DFT results

WC predicts that Sr2BiI (space group P4/mmm) has a cell volume V of 150.2 Å³, a number of atoms in the cell of 4 and a volume per atom of 37.55 Å³. AM05 gives SrCaMgSe3 (space group C2/c) a volume of the conventional unit cell of 610.5 Å³ and a number of atoms in the cell of 24. r2SCAN+rVV10 gives C15H16Cl4S2Sn (space group C2/c) a unit-cell volume of 1851 Å³ and a number of atoms in the cell of 152. r2SCAN+rVV10 predicts that Bi2S3 (space group P-3c1) has a unit cell volume of 1912 Å³ and a number of formula units Z of 14.